{"compound": "WP", "space_group": "I41md, no. 109", "method": "MACE-MPA-0 (machine-learned potential)", "unit-cell volume [Å³]": 113.9, "number of atoms in the cell": 8, "volume per atom [Å³]": 14.24}
{"compound": "WSe2", "space_group": "P63mc", "method": "r2SCAN+D3(BJ)-ATM", "volume of the conventional unit cell [Å³]": 252.2, "number of atoms in the cell": 12, "volume per atom [Å³]": 21.02}
{"compound": "In3Se", "space_group": "I4/mmm, no. 139", "method": "DFT (PBEsol)", "volume of the unit cell [Å³]": 404.9, "number of formula units Z": 4}
{"compound": "Cs2HgPdCl6", "space_group": "Fm-3m, no. 225", "method": "DFT (r2SCAN)", "unit-cell volume (Z = 4) [Å³]": 1112}
{"compound": "Pd5GaP", "space_group": "P4/mmm, no. 123", "method": "hybrid DFT (HSE06)", "conventional cell volume (7 atoms) [Å³]": 102.8}
{"compound": "Y6CrTe2", "space_group": "P-62m, no. 189", "method": "DFT (r2SCAN)", "volume of the conventional unit cell [Å³]": 253.5, "number of atoms in the cell": 9}
{"compound": "Cu2AgZn", "space_group": "P4/mmm, no. 123", "method": "rMS-RPBEl", "conventional cell volume [Å³]": 54.03, "number of atoms in the cell": 4}
{"compound": "TiRhPtCu", "space_group": "Pmmm", "method": "DFT (PBEsol)", "volume of the unit cell (4 atoms) [Å³]": 54.32, "volume per atom [Å³]": 13.58}